Rb<sub>2</sub>H<sub>2</sub>Cl<sub>3</sub>F (space group #42) by DFT (r2SCAN) => formation energy relative to the convex hull 15 meV per atom, atomization energy per atom 3.06 eV/atom, theoretical density 2.53 g/cc
KTlPaI<sub>6</sub> (space group #163) by r²SCAN+rVV10 => V<sub>zz</sub>(K) 0.46 ×10²¹ V/m², quadrupole asymmetry parameter for potassium 0.00, absolute value of the nuclear quadrupole coupling constant of potassium 0.674 MHz, highest nuclear quadrupole resonance frequency of potassium 0.337 MHz, V<sub>zz</sub>(Tl) 3.42 ×10²¹ V/m², quadrupole asymmetry parameter for thallium 0.00
baddeleyite (zirconium oxide), Ca-for-Zr substitution (Ca<sub>Zr</sub>) by PBE0 (remark: the host may rearrange around Ca_Zr(0)) => (0/2-) charge transition level above the VBM 1.64 eV
SnTe<sub>2</sub>Se (space group #63) by r²SCAN+rVV10 => spectral reflectance R(λ) at 450 nm 57 %, spectral reflectance R(λ) at 550 nm 54 %, spectral reflectance R(λ) at 633 nm 50 %, spectral reflectance R(λ) at 650 nm 51 %
SrCrP2O7 (space group P21/c) by r²SCAN+U => mean Sr on-site force constant 97 N/m, mean Cr on-site force constant 215 N/m, mean P on-site force constant 1019 N/m, mean O on-site force constant 357 N/m
pyrochlore cadmium pyrotantalate by hybrid DFT (HSE06) => calculated band gap 3.64 eV [measured: band gap = 3.35 eV]
CeMgTeO<sub>6</sub> (space group #163) by r²SCAN shifted to the HSE06 gap => ordinary refractive index at 589 nm 2.08, refractive index at 589 nm for light polarized along c 2.11
In<sub>7</sub>GaO<sub>12</sub> (space group #15), Si-for-Ga substitution (Si<sub>Ga</sub>), optimal growth conditions for forming the defect by r²SCAN with HSE06 band edges => formation energy (charge +1, Fermi level at VBM) -1.73 eV, formation energy (charge 0, Fermi level at VBM) 0.90 eV